ZrPt3Si2 (space group No. 12) by r²SCAN -> avg. Bader charge (Zr) 1.84 e, avg. Bader charge (Pt) -1.36 e, avg. Bader charge (Si) 1.12 e
Ti6ON (space group P-31c) by r²SCAN -> unsigned quadrupole coupling constant (QCC) of O 0.191 MHz, highest nuclear quadrupole resonance frequency of oxygen 0.057 MHz, main component V_zz of the EFG tensor at N -0.41 ×10²¹ V/m², asymmetry parameter of the electric field gradient at N 0.00, unsigned quadrupole coupling constant (QCC) of N 0.204 MHz, highest nuclear quadrupole resonance frequency of nitrogen 0.153 MHz
CuInSeS (space group C2), P1 order with 50% unlike pairs by PET-OMat-S (machine-learned potential) -> S-wave velocity of the polycrystalline material 1.978 km s⁻¹, Debye temperature derived from elastic moduli 230.4 K
Mg6MnPt5 (space group No. 71) by r²SCAN -> N(E_F) with SOC 0.25 per eV per atom, atomisation energy per atom including spin-orbit effects 4.02 eV per atom
La2Cd6Sn3 (space group No. 189) by r²SCAN -> K_0 60 GPa
SrNiCu4 (space group No. 187) by PET-OMat-S (machine-learned potential) -> lowest zone-center optical phonon frequency (negative if imaginary) 88.87 cm^-1
Mo on a GaAs(100) substrate by r²SCAN -> interface energy per unit area 1.47 J/m^2
BiAlTeO6 (space group P-31c), (11-24) surface by r²SCAN -> specific surface energy 1.00 J/m^2
SrSi2O5 (space group No. 15) by r²SCAN -> volume 14.0 Å^3/atom
Ba3Ce2O6 (space group No. 12) by r2SCAN+U shifted to the HSE06 gap -> static index of refraction (electronic only) 2.21, ε_inf 4.91, optical constant n at 589 nm 1.99, optical anisotropy Δn in the long-wavelength limit 0.307, birefringence Δn at 589 nm 0.188, direct absorption onset at α = 1 μm⁻¹ 1.24 eV
InTe (indium monotelluride) (space group No. 160), n-type conduction by r2SCAN with spin–orbit coupling (remark: The undoped crystal's own electrons and holes change the coefficient by 10 μV/K or more up to 10¹⁸ per cm³ at 900 K, and the second set's often at heavier doping and lower temperature too. Those values hang on the gap, and on giving electrons and holes the same relaxation time. r2SCAN usually makes a gap too narrow. HSE06 gives these bands a gap of 0.90 eV) -> Seebeck coefficient S at T = 600 K and doping concentration 1e+18 cm⁻³ -536 μV/K, Seebeck coefficient S at T = 600 K and doping concentration 1e+19 cm⁻³ -344 μV/K, Seebeck coefficient S at T = 600 K and doping concentration 1e+20 cm⁻³ -163 μV/K, Seebeck coefficient S at T = 600 K and doping concentration 1e+21 cm⁻³ -58 μV/K
Zr4CS5 (space group C2/m) by r²SCAN -> 4d orbital population per Zr atom (occupied states) 2.8, 2p orbital population per C atom (occupied states) 3.4, barycentre of the filled part of the C 2p band referenced to the Fermi energy -3.28 eV, 3p orbital population per S atom (occupied states) 4.6, barycentre of the filled part of the S 3p band referenced to the Fermi energy -3.55 eV